{"formula": "BaPdS2", "sg": "Cmcm, orthorhombic", "xc": "r²SCAN+rVV10", "volume of the unit cell (16 atoms) [Å³]": 405.0, "volume per atom [Å³]": 25.31}
{"formula": "gallium arsenate", "sg": "C2221, orthorhombic", "xc": "r²SCAN+rVV10", "cell volume (Z = 4) [Å³]": 336.7, "volume per atom [Å³]": 14.03}
{"formula": "CuMg2AlTe4", "sg": "I-4, tetragonal", "xc": "r2SCAN", "conventional cell volume [Å³]": 487.5, "number of atoms in the cell": 16}
{"formula": "GeSiO4", "sg": "Pmn21, orthorhombic", "xc": "rigid-ion Morse (force field)", "unit cell volume [Å³]": 106.4, "number of formula units Z": 2, "volume per atom [Å³]": 8.868}